DFT results

- Pr3Si6N11 (space group P4bm): DFT (r2SCAN) volume of the conventional unit cell 498.8 Å³, number of atoms in the cell 40, volume per atom 12.47 Å³
- WMoIn2As2 (space group C2/m): DFT-PBEsol unit cell volume 209.6 Å³, number of formula units Z 2
- orthorhombic Rb2TaNbS6 (space group Imm2): TM (remark: doubtful: the cells may differ in a second way, such as a distortion that only some of them made, so their differences needn't come from the stated change) cell volume 525.2 Å³, number of formula units Z 2, volume per atom 26.26 Å³
- tetragonal GdIr2B2 (space group I4/mmm): DFT (r2SCAN) volume of the unit cell (10 atoms) 143.4 Å³
- Co5Ni (space group P-62m): DFT (r2SCAN) cell volume V (6 atoms) 63.60 Å³, volume per atom 10.60 Å³
- tetragonal SrCaZr2N4 (space group P4mm): DFT (LDA) unit-cell volume 126.9 Å³, number of formula units Z 1
- CuAl (space group P4/mmm): hybrid DFT (HSE06) cell volume 26.74 Å³, number of formula units Z 1
- trigonal Mo3Ta2NbC6 (space group P-3m1): rSCAN unit cell volume 128.8 Å³, number of atoms in the cell 12
- OsTeSe (space group Pmn21): DFT-PBEsol volume of the conventional unit cell (6 atoms) 122.8 Å³
- tetragonal CsInSb4 (space group I-4m2): DFT (r2SCAN) unit-cell volume 448.6 Å³, number of atoms in the cell 12
- hexagonal SiC (space group P-6m2): r²SCAN+D3(BJ) volume of the unit cell 17.71 Å³, number of atoms in the cell 2
- Pd3B2 (space group Pmn21): DFT (r2SCAN) cell volume V 967.2 Å³, number of formula units Z 16, volume per atom 12.09 Å³